Computed values

Within DFT-r2SCAN, Ga substituting for Si at the NiSi2(110)/Si(110) interface (0.8×10¹⁴ per cm²) (remark: the reference site may not be converged; an idealized interface; this method failed its lab check) is found to have an interfacial segregation energy (Si bulk reference) of -0.99 eV and a ΔE_seg (NiSi2 bulk → interface) of 0.05 eV.

Pt3Rh2V (#70) was studied in DFT-r2SCAN, where its magnetic moment on the vanadium atom equals 1.15 μ_B and its magnetic moment on the rhodium atom equals -0.29 μ_B.

ZrK2Se2S (#15) was studied in r²SCAN+rVV10, where its average QTAIM atomic volume of K equals 22.9 Å3, its average QTAIM atomic volume of Zr equals 14.6 Å3, its average QTAIM atomic volume of Se equals 40.8 Å3 and its average QTAIM atomic volume of S equals 42.2 Å3.

Within DFT-r2SCAN, Zr9Zn4O3 (P63/mmc) is found to have an electric field gradient V_zz at O of -1.23 ×10²¹ V/m², an asymmetry parameter of the electric field gradient at O of 0.31, an O quadrupolar coupling magnitude of 0.761 MHz and a maximum oxygen nuclear quadrupole resonance (NQR) frequency of 0.224 MHz.

Within r²SCAN+U, Mn5La4Si4O22 (#12) is found to have an avg. Bader charge (La) of 2.26 e, an avg. Bader charge (Mn) of 1.85 e, an avg. Bader charge (Si) of 3.32 e and an avg. Bader charge (O) of -1.44 e.

HfTaNb2 (P4/mmm) was studied in DFT-r2SCAN, where its electric field gradient V_zz at Hf equals -3.37 ×10²¹ V/m², its asymmetry parameter of the electric field gradient at Hf equals 0.00, its Hf quadrupolar coupling magnitude equals 274 MHz, its maximum hafnium nuclear quadrupole resonance (NQR) frequency equals 58.8 MHz, its electric field gradient V_zz at Ta equals 8.37 ×10²¹ V/m² and its asymmetry parameter of the electric field gradient at Ta equals 0.00.

KZr2O2N (R-3m) was studied in DFT-r2SCAN, where its average volume per atom equals 13.4 Å3/atom.

CO2 (P42/mnm) was studied in mBEEF, where its effective mass of electrons equals 0.71 m0.

Ir2NiO6 (#136) was studied in DFT (LDA), where its net magnetic moment μ equals 0.00 μ_B/atom.

Within DFT-HSE06, silver zinc tin sulfide (#7) (+1.5% biaxial strain in the (001) plane) (remark: without LO-TO splitting) is found to have a top zone-centre optical mode of 354 cm^-1.

Within DFT-r2SCAN, Rb2NaInF6 (I4/m) (remark: doubtful) is found to have a lowest Γ-point phonon frequency excluding acoustic modes (imaginary reported as negative) of 44.92 cm^-1, a direction-averaged optical dielectric constant of 2.091 and a long-wavelength refractive index n_∞ averaged over polarisation directions of 1.446.

F on Te's site in arsenopyrite-type RuSbTe (P21/c) was studied in r²SCAN with HSE06 band edges (remark: further charges may be stable), where its transition level ε(-1/+1) measured from the VBM equals 0.49 eV and its transition level ε(-1/+1) measured down from the CBM equals 0.57 eV.

Mg3BeS2Se2 (#160) (-1.5% biaxial strain in the (10-10) plane) was studied in PET-OMAD-S (machine-learned potential), where its average volume per atom equals 21.7 Å3/atom.

Within r²SCAN with HSE06 band edges, a missing cesium atom in TaCsB2O6 (#31) (in the growth that favours it most) (remark: further charges may be stable) is found to have an energy of formation for net charge 0 with the electron chemical potential at the VBM of 1.88 eV and an energy of formation for net charge -1 with the electron chemical potential at the VBM of 3.18 eV.

Within DFT-r2SCAN, Al9Pd2Sr (#141) is found to have an average volume per atom of 17.4 Å3/atom.

IrCuLa2O6 (#12) was studied in r²SCAN+U, where its electron occupation of the 5d subshell per lanthanum atom equals 1.1, its VBM-referenced center of mass of the occupied La 5d partial DOS equals -3.98 eV, its electron occupation of the 4f subshell per lanthanum atom equals 0.2, its VBM-referenced center of mass of the occupied La 4f partial DOS equals -3.01 eV, its electron occupation of the 3d subshell per copper atom equals 9.2 and its VBM-referenced center of mass of the occupied Cu 3d partial DOS equals -4.00 eV.

lutetium pyrogermanate (#12) was studied in GW (G₀W₀@r²SCAN), where its calculated smallest direct gap equals 6.66 eV, its quasi-particle pole strength at the valence band top equals 0.79, its Z_CBM equals 0.85, its calculated energy gap including spin-orbit interaction equals 6.52 eV and its calculated SOC-corrected minimum direct gap equals 6.55 eV.

Within r²SCAN+rVV10, the (101) surface of Ag2CdSnSe2S2 (Fmm2) (ending in Se2S over 2 Ag, from the bulk band edges) is found to have a valence band maximum below the vacuum level of 5.74 eV.

HgRb3F6 (#14) was studied in DFT-r2SCAN, where its convex hull distance ΔE_hull equals 0.0 meV per atom, its crystal binding energy relative to isolated atoms equals 3.12 eV atom⁻¹, its crystal density equals 4.61 g/cc and its formation energy per atom including spin-orbit coupling equals -2.323 eV atom⁻¹.

LiCsCl2F8 (#12) was studied in DFT-r2SCAN, where its splitting of the top two valence bands equals 0.23 eV.

TiZn2F8 (#12) (at 300 K) was studied in DFT-r2SCAN, where its phonon thermal conductivity along the a axis equals 2.6 W/m·K, its b-axis lattice thermal conductivity equals 3.8 W/m·K and its lattice thermal conductivity along the c axis equals 2.8 W/m·K.

non-crystalline 21.9In2O3-43.8ZnO-20.3Ga2O3-14.1Al2O3 (mol%) was studied in r²SCAN with HSE06's shift (remark: a learned potential made the glass), where its n at 633 nm equals 1.958.

Within DFT-r2SCAN, the gallium–nitrogen complex (Ga_Ge–N_O) in rutile germanium dioxide is found to have a binding energy (positive if bound) for Ga_Ge^{-1} + N_O^{0} → (Ga_Ge-N_O)^{-1} of -0.18 eV and a binding energy (positive if bound) for Ga_Ge^{-1} + N_O^{-1} → (Ga_Ge-N_O)^{-2} of -0.83 eV.

BiTaLi6O8 (#42) was studied in DFT-HSE06, where its effective mass of electrons equals 1.05 m0.

CdTl2GeTe4 (#121) was studied in r²SCAN shifted to the HSE06 gap + SOC, where its index of refraction at 589 nm for light polarized perpendicular to the c-axis equals 3.67 and its refractive index at 589 nm for light polarized along c equals 4.30.

Within rMS-RPBEl, Ag2CdSe4 (I41/a) (at 6 GPa) is found to have a calculated lowest direct band-gap energy E_dir of 0.586 eV.

Within PET-OMAD-S (machine-learned potential), Ni5CuGa4 (P4/mmm) (-2.4% biaxial strain in the (001) plane, other dimensions held) is found to have a strain-induced change in total energy of 14.45 meV per atom and a mean biaxial stress (tension positive) of -8.766 GPa.

Free carriers (electrons) in monoclinic Cu2SiS3 (#9) was studied in r²SCAN + SOC (remark: The undoped crystal's own electrons and holes change the coefficient by 10 μV/K or more up to 10¹⁸ per cm³ at 900 K, and the second set's often at heavier doping and lower temperature too. Those values hang on the gap, and on giving electrons and holes the same relaxation time. r2SCAN usually makes a gap too narrow. HSE06 gives these bands a gap of 1.75 eV), where its peak relaxation-time-normalized power factor at 300 K equals 14 ×10¹⁰ W/(m K² s), its peak relaxation-time-normalized power factor at 600 K equals 32 ×10¹⁰ W/(m K² s) and its peak relaxation-time-normalized power factor at 900 K equals 46 ×10¹⁰ W/(m K² s).

Within DFT-PBEsol, a tin substitutional on zinc (4-fold site) in Mo3Zn2O8 (#186) (1 in 4) (remark: doubtful: this method may have relaxed the cell to another structure than the given one) is found to have a density of states within about 0.4 eV of the Fermi energy of 0.211 states/eV per atom.

Al5Ir3La (#62) was studied in DFT-r2SCAN, where its ρλ along the worst axis equals 49.4 ×10⁻¹⁶ Ω m².

Within r²SCAN+rVV10, P21/c La2Si2O7(001) on R-3m RbErO2(10-11) is found to have a separation work of 1.27 J/m^2 and a d_min (film–substrate) of 2.27 Å.

lanthanum manganite (#15) was studied in DFT-HSE06, where its calculated band-gap energy equals 0.00 eV. Experiment gives LaMnO3 (orthorhombic perovskite, Pnma) an optical gap of 1.1 eV.